formula; symmetry; observed; functional; result
rhombohedral boron phosphide (BP); R3m; BP (zincblende, F-43m): electron mass 0.67 m_e (300 K); r²SCAN; average electron effective mass 0.33 mₑ
rhombohedral Ga1 I2 Y2; R-3m; -; optB86b-vdW; magnetization M 0.0 μB/atom
rhombohedral Cd1 F12 Ge2 K2; R3m; -; r²SCAN; volume per atom 15 Å³ per atom
rhombohedral potassium magnesium carbonate (K₂Mg(CO₃)₂); R-3m; -; Boltzmann equation in r2SCAN; "mean phonon thermal conductivity at 300 K calculated with the r2SCAN functional 2.41 W m-1 K-1; κ_L,max/κ_L,min at 300 K (r2SCAN, BTE) 1.99; lowest directional κ_L at 300 K (r2SCAN, phonon BTE) 1.45 W m-1 K-1; mean phonon Γ/ω at 300 K (r2SCAN BTE) 3.9 %"